Q: What does r2SCAN+rVV10 give for Nb₂WSe₆ (C2/m, monoclinic)?
A: The work function of the layer is 5.40 eV, the layer thickness d (between outermost atomic centres) is 3.60 Å, the stacking period per layer in the parent crystal is 6.46 Å and the shortest interlayer contact distance d_min is 3.59 Å.